First-principles data

| compound | space group | functional | result |
|---|---|---|---|
| V$_2$MoFe | F$\bar{4}$3m, cubic | MACE-MPA-0 (machine-learned potential) | unit cell volume (16 atoms) 215.7 Å³ |
| PtAs$_2$ (platinum diarsenide) | P$\bar{3}$m1, trigonal | PBE+D3(BJ) | unit cell volume (Z = 1) 54.09 Å³; volume per atom 18.03 Å³ |
| Zr$_2$Nb$_2$Mn$_6$ZnGa | P$\bar{3}$m1, trigonal | r²SCAN | unit cell volume (Z = 1) 189.6 Å³; volume per atom 15.80 Å³ |
| ThGe2O6 | R32 | PBEsol | unit cell volume (hexagonal axes, 27 atoms) 307.8 Å³ |
| YPdSb2 | P4/nmm | SevenNet-l3i5 (machine-learned potential) | unit cell volume 190.5 Å³; number of formula units Z 2 |
| Fe$_6$PdPt | P4/mmm, tetragonal | PBEsol | unit cell volume 98.99 Å³; number of formula units Z 1; volume per atom 12.37 Å³ |
| Na$_4$RuSi | P4/nmm, tetragonal | r²SCAN | unit cell volume 346.8 Å³; number of formula units Z 2 |
| ErCrTeO6 | P-31c | r2SCAN+U | unit cell volume 216.9 Å³; number of atoms in the cell 18 |
| AlLuO$_3$ | P3m1, trigonal | PBE | unit cell volume 60.64 Å³; number of formula units Z 1; volume per atom 12.13 Å³ |
| VPt$_2$Se$_6$ | P$\bar{3}$m1, trigonal | LDA | unit cell volume (Z = 1) 177.6 Å³ |
| Fe5RhGa6 | Cmmm | r²SCAN | unit cell volume 315.4 Å³; number of formula units Z 2 |
| HfW$_2$TiO$_8$ | Cmmm, orthorhombic | PBEsol | unit cell volume 270.4 Å³; number of formula units Z 2 |